Simulation summary

compound; space group; system; functional; remark; result
PtAu4; I4/m; -; r2SCAN; -; calculated band gap 0.0 eV
tetragonal Ca₂MgNi₄As₃; #115; -; r2SCAN; -; mean interband ε2 from 800 to 2500 nm 25
tetragonal Ti₂Mn₂RhIrGa₂; #115; -; r2SCAN; -; "Neel temperature 484 K; mean field temperature 639 K; Curie Weiss temperature -809 K; magnon bandwidth 105 meV; fastest magnon speed 41 km/s"
LiAgTe; F-43m; -; MACE-MPA-0 (machine-learned potential); -; formation energy -0.6 eV/atom
Cd2MgSTe2; Imm2; -; PBEsol; -; formation energy -0.6 eV/atom
glassy Ta₂O₅–HfO₂–SiO₂ (39.9 mol% Ta₂O₅, 50.3 mol% HfO₂, 9.8 mol% SiO₂); -; -; r2SCAN+rVV10; a learned potential made the glass; "harmonic heat capacity (500 K) 0.349 J/(g K); harmonic heat capacity (600 K) 0.362 J/(g K)"
monoclinic Ca₆Se₅S; #12; -; r2SCAN+rVV10 and r2SCAN; -; "strongest infrared line 198 cm-1; strongest infrared line's intensity 695 km/mol; total infrared intensity 3902 km/mol; highest polar longitudinal frequency 288 cm-1"
tetragonal SrSnS₂F; #129; -; r2SCAN; -; states at Fermi level with spin-orbit coupling 0.18 per eV per atom
tetragonal PtAg₅Au₄; #123; -; r2SCAN; -; mean interband ε2 from 800 to 2500 nm 25
rhombohedral CrSnO₂; #166; -; r2SCAN+U; -; "sizes of spin moments (with spin-orbit coupling, Cr) 2.51 μB; net spin moment (with spin-orbit coupling) 2.98 μB per formula unit"
NaCl-type terbium arsenide (100) on β-ThCl₄(001); -; -; r2SCAN+rVV10; this method failed a lab check: work of separation; work of separation 0.49 J/m²
rhombohedral LiCa₂AgF₆; #146; -; r2SCAN; -; "density 3.645 g/cm³; mean distance to the nearest neighbour 2.149 Å; lattice constant a 5.696 Å; lattice constant c 15.03 Å; mean distance from the F site to its 4 nearest neighbours 2.282 Å"
tetragonal Be₂GeSiN₄; #82; electrons in the conduction band; HSE06 + SOC; -; "Seebeck coefficient at 600 K (doping 1e+18 per cm³) -538 μV/K; Seebeck coefficient at 600 K (doping 1e+19 per cm³) -342 μV/K; Seebeck coefficient at 600 K (doping 1e+20 per cm³) -166 μV/K; Seebeck coefficient at 600 K (doping 1e+21 per cm³) -50 μV/K"
triclinic Ca₂(Se₂O₅)(SeO₃); #2; Ca-site vacancy, site 2i at 0.26 0.54 0.65; r2SCAN with HSE06 band edges; further charges may be stable; "unpaired electrons (charge +2) 0.00; unpaired electrons (charge 0) 0.00; unpaired electrons (charge -1) 1; unpaired electrons (charge -2) 0.00"
monoclinic Mg₂Y₂Rh₄SnSi₃; #12; P-1 order with 46% unlike pairs; HSE06; doubtful: it includes the strain energy of another functional's geometry; energy relative to the Cm order -6.647 meV/atom
orthorhombic SnGe₂TeSe₂; #36; -; r2SCAN+rVV10; -; "electrons per atom (filled shells, Sn 5s) 1.8; band centre from the valence band top (filled shells, Sn 5s) -6.34 eV; electrons per atom (filled shells, Sn 5p) 2.0; electrons per atom (filled shells, Ge 4s) 1.9; band centre from the valence band top (filled shells, Ge 4s) -7.53 eV; electrons per atom (filled shells, Ge 4p) 2.0"